Computed values

AcBi3S6 (P21/m), interstitial S
functional: r2SCAN+rVV10 with HSE06 band edges
remark: further charges may be stable
number of singly occupied orbitals in the +4 charge state: 0.00
number of singly occupied orbitals in the +3 charge state: 1
number of singly occupied orbitals in the +2 charge state: 0.00
number of singly occupied orbitals in the 0 charge state: 0.00
number of singly occupied orbitals in the -2 charge state: 0.00

SnPbTe$_2$ (R$\bar{3}$m), at 300 kelvin
functional: r2SCAN+rVV10
cubic anharmonicity of the forces at classical thermal amplitudes as a percentage of the harmonic term: 27
Γ$_{4ph}$ as a percentage of Γ$_{total}$ for heat-carrying phonons: 19
coherences' conductivity κ$_C$ as a percentage of total lattice thermal conductivity: 21

C$_{13}$H$_{13}$NO$_3$S (P2$_1$)
functional: r2SCAN+rVV10
average partial charge on carbon by Bader partitioning: 0.06 e
average partial charge on hydrogen by Bader partitioning: 0.10 e
average partial charge on oxygen by Bader partitioning: -1.32 e
average partial charge on nitrogen by Bader partitioning: -1.40 e
average partial charge on sulfur by Bader partitioning: 3.22 e

PtPdGe (I$\bar{4}$m2)
functional: r2SCAN
cell volume per atom: 16.5 Å^3/atom

SrCmVO4 (Aem2)
functional: r2SCAN+U
number of electrons in occupied 6d states per curium atom: 1.2
centroid of the occupied Cm 6d PDOS (VBM set to zero): -4.49 eV
number of electrons in occupied 5f states per curium atom: 7.1
centroid of the occupied Cm 5f PDOS (VBM set to zero): -2.75 eV
number of 3d electrons per vanadium atom in filled states: 3.1
normalized first moment of the occupied V 3d projected density of states about the VBM: -2.82 eV

Mg$_5$CaP$_4$ (P$\bar{3}$m1)
functional: r2SCAN
G: 36.6 GPa
E: 92.0 GPa
Poisson's ratio (μ): 0.26
ρ: 2.31 g/cm3
modulus of hydrostatic compression: 63.0 GPa
universal anisotropy index (5G_V/G$_R$ + K$_V$/K$_R$ − 6): 0.66

CuInSiS4 (I-4), Ni on Cu's site
functional: r2SCAN with HSE06 band edges
full width at half maximum of the emission band at 300 K for electron capture at charge +1: 0.28 eV

MgCaRb$_2$Sb$_2$ (P$\bar{4}$m2)
functional: PBEsol
single-crystal elastic constant C44: 8.47 GPa
polycrystalline Poisson's ratio ν (Hill average): 0.262
polycrystalline longitudinal sound velocity: 3.188 km/s
v$_t$ (polycrystal): 1.811 km/s
Θ$_D$ (elastic): 181.0 K

AlBaSiH (P3m1)
functional: HSE06+SOC
Seebeck coefficient S of the undoped material at 600 K: -383 μV/K
Seebeck coefficient S of the undoped material at 900 K: -288 μV/K

Al$_2$CaO$_4$ (P2$_1$/m), Nb substituting for Ca (NbCa), 1 of 4 replaced
functional: TASK
net spin magnetic moment per cell: 1 μB
largest atomic spin magnetic moment: 0.752 μB

α-quartz SiO2 (P3221), S on O's site next to a vacancy of Si
functional: HSE06
remark: shallow levels aren't counted
maximum stable defect charge q: 2 e

α-Al(111)/orthorhombic NbB(010) junction, coincidence cell 4
functional: r2SCAN+rVV10
work of separation W$_{sep}$: 3.74 J/m²
shortest film–substrate distance: 2.35 Å
contact potential difference (CPD): 0.0456 eV